DFT results

r2SCAN-L predicts that LiYTe2 [R-3m] has a cell volume (hexagonal axes) of 342.8 Å³ and a number of atoms in the cell of 12.

r2SCAN predicts that Li₅(O₂)₆ [P2/m] has a cell volume V (34 atoms) of 340.0 Å³.